1. Mg1 Na2 S4 Te1 in Imma, No. 74: r2SCAN distance to the next valence band 0.18 eV
2. La1 O4 Sb1 in C2/c, No. 15: r2SCAN distance to the next valence band 0.00 eV
3. C18H12F4I2N2 in P-1: r²SCAN+rVV10 distance to the next valence band 0.36 eV
4. Sr2Cu2ZnO2S2 in I4/mmm: r2SCAN distance to the next valence band 1.22 eV
5. Cl1 H6 N2 Rb1 in Ibam, No. 72: r²SCAN+rVV10 distance to the next valence band 0.28 eV
6. C₁₈H₄F₁₀N₂O in P1, No. 1: r²SCAN+rVV10 distance to the next valence band 0.55 eV
7. Cl4 Cs2 O2 U1 in C2/m, No. 12: r²SCAN+rVV10 distance to the next valence band 0.02 eV
8. C₆H₁₃ClN₂ in Cmc2₁, No. 36: r²SCAN+rVV10 distance to the next valence band 0.00 eV
9. C₂₀H₂₀Cl₂N₂O₄ in P1̄, No. 2: r²SCAN+rVV10 distance to the next valence band 0.65 eV
10. In2 O7 Sn2 in Fd3̄m, No. 227: r2SCAN distance to the next valence band 0.00 eV
11. Cu2 Er1 O4 Y1 in P3̄m1, No. 164: r2SCAN distance to the next valence band 0.00 eV
12. As4 Be2 Ge1 Si1 in I4̄, No. 82: r2SCAN distance to the next valence band 0.00 eV